Compound, Symmetry, Method, Remark, Result
rhombohedral Na2TaWO6, "R32, No. 155", r²SCAN, -, shear modulus 90 GPa; Young's modulus 225 GPa
Ba3S4I2, C2/c, r²SCAN+rVV10, -, nearest neighbours (S–S) 2.10 Å; nearest neighbours (Ba–S) 3.12 Å; nearest neighbours (Ba–I) 3.52 Å
triclinic Cs2Pu3O8(SeO3)2, "P-1, No. 2", r²SCAN, -, effective density of valence states at 300 K 2.6e+20 per cm³; distance to the next valence band of its spin 0.07 eV; distance to the valence top of the other spin 0.48 eV
orthorhombic TeI3Br, "Pmn21, No. 31", r²SCAN+rVV10, -, "band centre from the valence band top (filled shells, Br 4p) -1.96 eV"
monoclinic Tl2Hg3S4, "C2/c, No. 15", r²SCAN+rVV10, -, formation energy -0.31 eV/atom
hexagonal Zr6RhGe2, "P-62m, No. 189", r²SCAN, -, "electrons per atom (filled shells, Ge 4p) 3.1; band centre from the Fermi level (filled shells, Ge 4p) -2.62 eV"
tetragonal YLuSb, "P4/nmm, No. 129", PET-OMAD-S (machine-learned potential), -, volume 26.2 Å³/atom
orthorhombic Cu3TiTe2Se2, "Cmm2, No. 35", r²SCAN, -, interband ε2 (0.5 eV) 7.9; interband ε2 (0.75 eV) 4.6; interband ε2 (1 eV) 3.4; interband ε2 (1.25 eV) 3.0; interband ε2 (1.5 eV) 2.3; interband ε2 (2 eV) 1.8
tetragonal RbTlCeF6, "P42nm, No. 102", r²SCAN, -, calculated band gap 2.25 eV
Cu2HgSiS4, I-42m, PET-OMAD-S (machine-learned potential), without LO-TO splitting, highest zone-center phonon 503 cm-1
Ba2PdCu2, C2/m, r²SCAN, -, interband ε2 (3 eV) 9.6; interband ε2 (5 eV) 3.5
orthorhombic BiP2O6, "Cmcm, No. 63", r²SCAN, -, reflectance (450 nm) 10 %; reflectance (550 nm) 8 %; reflectance (633 nm) 7 %; reflectance (650 nm) 7 %
orthorhombic NbCoMo4, "Cmmm, No. 65", SevenNet-l3i5 (machine-learned potential), -, shear modulus (Hill average) 51.48 GPa; Young's modulus (Hill average) 144.2 GPa; Poisson's ratio (Hill average) 0.400; longitudinal speed of sound in a polycrystal 5.711 km/s; transverse speed of sound in a polycrystal 2.330 km/s; elastic Debye temperature 314.1 K
Co9Se8, Fm-3m, r²SCAN, -, bulk over shear modulus 1.10; longitudinal sound speed 4.11 km/s; transverse sound speed 2.63 km/s; mean sound speed 2.89 km/s; Debye temperature 337 K; minimum lattice thermal conductivity 0.80 W/(m K)
orthorhombic EuPdIn2, "Cmcm, No. 63", r²SCAN, -, mean Bader charge (Eu) 1.27 e; mean Bader charge (Pd) -1.07 e; mean Bader charge (In) -0.10 e
Na3GaSn3S8, R-3m, r²SCAN, -, nearest neighbours (Ga–S) 2.49 Å; nearest neighbours (Sn–S) 2.65 Å; nearest neighbours (Na–S) 2.86 Å